With r2SCAN meta-GGA, we obtain for ZnAu2O4 in I4_1/amd (absolute temperature 300 K) a single-grain lattice thermal conductivity κ_l (a axis, 100 nm grain) of 9.4 W/m·K, a lattice thermal conductivity along the b axis within a single 100 nm grain of 9.4 W/m·K and a phonon thermal conductivity in the c direction inside one 100 nm grain of 1.2 W/m·K.
Calculations on BaMn(PO4)2 in C2/m (absolute temperature 300 K) with r²SCAN+U yield a single-grain lattice thermal conductivity κ_l (a axis, 100 nm grain) of 2.5 W/m·K, a lattice thermal conductivity along the b axis within a single 100 nm grain of 4.2 W/m·K and a phonon thermal conductivity in the c direction inside one 100 nm grain of 1.5 W/m·K.
With r²SCAN+rVV10, we obtain for HfGeS4 in Cmc21 (at 600 K) a single-grain lattice thermal conductivity κ_l (a axis, 100 nm grain) of 8.1 W/m·K, a lattice thermal conductivity along the b axis within a single 100 nm grain of 0.45 W/m·K and a phonon thermal conductivity in the c direction inside one 100 nm grain of 1.6 W/m·K.
With r2SCAN meta-GGA, we obtain for CuInF6 in R-3 (absolute temperature 600 K) a single-grain lattice thermal conductivity κ_l (a axis, 100 nm grain) of 2.5 W/m·K, a lattice thermal conductivity along the b axis within a single 100 nm grain of 2.5 W/m·K and a phonon thermal conductivity in the c direction inside one 100 nm grain of 3.4 W/m·K.
With r²SCAN+rVV10, we obtain for KSb2 in C2/m (absolute temperature 300 K) a single-grain lattice thermal conductivity κ_l (a axis, 100 nm grain) of 0.65 W/m·K, a lattice thermal conductivity along the b axis within a single 100 nm grain of 1.4 W/m·K and a phonon thermal conductivity in the c direction inside one 100 nm grain of 0.59 W/m·K.
Calculations on ordered Sr0.8Ca0.2S in I4/mmm (absolute temperature 300 K) with r²SCAN+rVV10 yield a single-grain lattice thermal conductivity κ_l (a axis, 100 nm grain) of 5.9 W/m·K, a lattice thermal conductivity along the b axis within a single 100 nm grain of 5.9 W/m·K and a phonon thermal conductivity in the c direction inside one 100 nm grain of 3.2 W/m·K.
With r²SCAN+U, we obtain for Sr2YFe3O8 in P4/mmm (at 300 K) a single-grain lattice thermal conductivity κ_l (a axis, 100 nm grain) of 4.0 W/m·K, a lattice thermal conductivity along the b axis within a single 100 nm grain of 4.0 W/m·K and a phonon thermal conductivity in the c direction inside one 100 nm grain of 2.4 W/m·K.
With r²SCAN+U, we obtain for V2MoF8 in C2/m (at 600 K) a single-grain lattice thermal conductivity κ_l (a axis, 100 nm grain) of 2.3 W/m·K, a lattice thermal conductivity along the b axis within a single 100 nm grain of 3.1 W/m·K and a phonon thermal conductivity in the c direction inside one 100 nm grain of 2.1 W/m·K.
Calculations on AgCo2F6 in P-1 (absolute temperature 300 K) with r²SCAN+U yield a single-grain lattice thermal conductivity κ_l (a axis, 100 nm grain) of 2.1 W/m·K, a lattice thermal conductivity along the b axis within a single 100 nm grain of 3.0 W/m·K and a phonon thermal conductivity in the c direction inside one 100 nm grain of 3.3 W/m·K.
With r²SCAN+rVV10, we obtain for CuHgInTe3 in Cm (absolute temperature 300 K) a single-grain lattice thermal conductivity κ_l (a axis, 100 nm grain) of 0.80 W/m·K, a lattice thermal conductivity along the b axis within a single 100 nm grain of 1.4 W/m·K and a phonon thermal conductivity in the c direction inside one 100 nm grain of 0.76 W/m·K.
Calculations on CuZn2GaTe4 in I-42m (absolute temperature 300 K) with r²SCAN+rVV10 yield a single-grain lattice thermal conductivity κ_l (a axis, 100 nm grain) of 5.5 W/m·K, a lattice thermal conductivity along the b axis within a single 100 nm grain of 5.5 W/m·K and a phonon thermal conductivity in the c direction inside one 100 nm grain of 4.9 W/m·K.
With r2SCAN meta-GGA, we obtain for Cu2BeSiS4 in I-42m (absolute temperature 300 K) a single-grain lattice thermal conductivity κ_l (a axis, 100 nm grain) of 5.5 W/m·K, a lattice thermal conductivity along the b axis within a single 100 nm grain of 5.5 W/m·K and a phonon thermal conductivity in the c direction inside one 100 nm grain of 3.3 W/m·K.
With r2SCAN meta-GGA, we obtain for GdCuS2 in P2_1/c (absolute temperature 300 K) a single-grain lattice thermal conductivity κ_l (a axis, 100 nm grain) of 1.1 W/m·K, a lattice thermal conductivity along the b axis within a single 100 nm grain of 1.5 W/m·K and a phonon thermal conductivity in the c direction inside one 100 nm grain of 1.4 W/m·K.
Calculations on NiSi(BO3)2 in R-3 (absolute temperature 600 K) with r²SCAN+U yield a single-grain lattice thermal conductivity κ_l (a axis, 100 nm grain) of 9.5 W/m·K, a lattice thermal conductivity along the b axis within a single 100 nm grain of 9.5 W/m·K and a phonon thermal conductivity in the c direction inside one 100 nm grain of 6.0 W/m·K.
Calculations on BaMn2P2 in I4/mmm (at 600 K) with r2SCAN meta-GGA yield a single-grain lattice thermal conductivity κ_l (a axis, 100 nm grain) of 2.5 W/m·K, a lattice thermal conductivity along the b axis within a single 100 nm grain of 2.5 W/m·K and a phonon thermal conductivity in the c direction inside one 100 nm grain of 1.1 W/m·K.
Calculations on Bi2Te2S in R3m (at 300 K) with r²SCAN+rVV10 yield a single-grain lattice thermal conductivity κ_l (a axis, 100 nm grain) of 1.2 W/m·K, a lattice thermal conductivity along the b axis within a single 100 nm grain of 1.2 W/m·K and a phonon thermal conductivity in the c direction inside one 100 nm grain of 0.28 W/m·K.
Calculations on TlCr3S5 in C2/m (absolute temperature 300 K) with r2SCAN meta-GGA yield a single-grain lattice thermal conductivity κ_l (a axis, 100 nm grain) of 0.97 W/m·K, a lattice thermal conductivity along the b axis within a single 100 nm grain of 5.6 W/m·K and a phonon thermal conductivity in the c direction inside one 100 nm grain of 1.6 W/m·K.
Calculations on trigonal Cr2S3 (absolute temperature 300 K) with r2SCAN meta-GGA yield a single-grain lattice thermal conductivity κ_l (a axis, 100 nm grain) of 8.6 W/m·K, a lattice thermal conductivity along the b axis within a single 100 nm grain of 8.6 W/m·K and a phonon thermal conductivity in the c direction inside one 100 nm grain of 5.2 W/m·K.
Calculations on Al2BiAs in I-42d (absolute temperature 600 K) with r²SCAN+rVV10 yield a single-grain lattice thermal conductivity κ_l (a axis, 100 nm grain) of 3.7 W/m·K, a lattice thermal conductivity along the b axis within a single 100 nm grain of 3.7 W/m·K and a phonon thermal conductivity in the c direction inside one 100 nm grain of 3.2 W/m·K.
With r2SCAN meta-GGA, we obtain for BaMg3Sn2 in C2/m (absolute temperature 300 K) (remark: metallic, and in good metals electrons carry most of the heat; the lattice part leaves out scattering by electrons, so may be too high) a single-grain lattice thermal conductivity κ_l (a axis, 100 nm grain) of 1.4 W/m·K, a lattice thermal conductivity along the b axis within a single 100 nm grain of 1.8 W/m·K and a phonon thermal conductivity in the c direction inside one 100 nm grain of 1.1 W/m·K.
With r²SCAN+U, we obtain for LiVPO4 in Cmcm (at 600 K) a single-grain lattice thermal conductivity κ_l (a axis, 100 nm grain) of 5.7 W/m·K, a lattice thermal conductivity along the b axis within a single 100 nm grain of 4.8 W/m·K and a phonon thermal conductivity in the c direction inside one 100 nm grain of 5.8 W/m·K.
Calculations on 1T-ZrS2 in P-3m1 (at 300 K) with r²SCAN+rVV10 yield a single-grain lattice thermal conductivity κ_l (a axis, 100 nm grain) of 8.7 W/m·K, a lattice thermal conductivity along the b axis within a single 100 nm grain of 8.7 W/m·K and a phonon thermal conductivity in the c direction inside one 100 nm grain of 1.5 W/m·K.
Calculations on LaCuSeS in P2_1/c (absolute temperature 300 K) with r2SCAN meta-GGA yield a single-grain lattice thermal conductivity κ_l (a axis, 100 nm grain) of 0.85 W/m·K, a lattice thermal conductivity along the b axis within a single 100 nm grain of 1.3 W/m·K and a phonon thermal conductivity in the c direction inside one 100 nm grain of 1.1 W/m·K.
With r2SCAN meta-GGA, we obtain for CaPdP2O7 in Imma (absolute temperature 300 K) a single-grain lattice thermal conductivity κ_l (a axis, 100 nm grain) of 3.2 W/m·K, a lattice thermal conductivity along the b axis within a single 100 nm grain of 2.5 W/m·K and a phonon thermal conductivity in the c direction inside one 100 nm grain of 3.0 W/m·K.